{"compound": "RuCuAl", "space_group": "Cmcm, No. 63", "method": "PBEsol", "minimum optical phonon frequency ω_min at the Γ point (imaginary modes negative) [1/cm]": -58.80}